First-principles data

crystal & symmetry & theory & result \\
\hline
TiZrAs & I4/mmm, No. 139 & r2SCAN & volume of the conventional unit cell (12 atoms) 212.4 Å³ \\
CoIrNi2Si4 & Pmm2 & PBEsol & conventional cell volume (8 atoms) 94.24 Å³ \\